{"formula": "HgSe", "sg": "No. 129", "xc": "DFT-PBE", "cell volume (Z = 2) [Å³]": 114.8}
{"formula": "AgGa2", "sg": "I4/mmm", "xc": "PET-MAD-S 1.6 (machine-learned potential)", "volume of the unit cell (6 atoms) [Å³]": 103.7, "volume per atom [Å³]": 17.28}
{"formula": "Ba3MgIr2", "sg": "No. 63", "xc": "r2SCAN+rVV10", "volume of the conventional unit cell (24 atoms) [Å³]": 795.1, "volume per atom [Å³]": 33.13}
{"formula": "GaAl4N2Sb3", "sg": "I-4m2", "xc": "hybrid DFT (HSE06)", "remark": "doubtful: it relaxed to a cell whose proportions differ from the given one's by over 8%", "conventional cell volume (Z = 2) [Å³]": 390.1, "volume per atom [Å³]": 19.50}
{"formula": "RuRh3", "sg": "P63/mmc", "xc": "r2SCAN+SOC", "cell volume V (8 atoms) [Å³]": 109.5}
{"formula": "perovskite RbCaH3", "xc": "DFT (LDA)", "cell volume [Å³]": 85.25, "number of atoms in the cell": 5}
{"formula": "SrLaZnGa", "sg": "F-43m", "xc": "DFT (r2SCAN)", "cell volume V (16 atoms) [Å³]": 445.1, "volume per atom [Å³]": 27.82}
{"formula": "La2Mg15Zn2", "sg": "R-3m", "xc": "DFT (r2SCAN)", "conventional cell volume (hexagonal axes) [Å³]": 1350, "number of atoms in the cell": 57}
{"formula": "Ba2AuN", "sg": "No. 166", "xc": "PBEsol+D3", "volume of the conventional unit cell (hexagonal axes) [Å³]": 316.1, "number of formula units Z": 3}
{"formula": "La2YSn", "sg": "No. 123", "xc": "DFT (r2SCAN)", "unit cell volume [Å³]": 122.8, "number of atoms in the cell": 4}
{"formula": "Mn9Be5Si13", "sg": "No. 107", "xc": "DFT-PBEsol", "conventional cell volume (Z = 2) [Å³]": 563.2}
{"formula": "MgHg2Zn2Te5", "sg": "No. 21", "xc": "hybrid DFT (HSE06)", "cell volume (40 atoms) [Å³]": 1296}
{"formula": "Ba2ZnWO6", "sg": "No. 225", "xc": "PET-OMAD-S+D3(BJ) (machine-learned potential)", "unit cell volume [Å³]": 519.3, "number of atoms in the cell": 40}
{"formula": "MgSbS2Br", "sg": "No. 12", "xc": "rev-vdW-DF2", "cell volume (Z = 4) [Å³]": 466.4, "volume per atom [Å³]": 23.32}
{"formula": "Li2Mg4NiMnO8", "sg": "No. 139", "xc": "r2SCAN+rVV10", "volume of the conventional unit cell [Å³]": 275.2, "number of formula units Z": 2}
{"formula": "ScMg2Ni", "sg": "No. 63", "xc": "DFT (r2SCAN)", "volume of the conventional unit cell (Z = 4) [Å³]": 302.6, "volume per atom [Å³]": 18.91}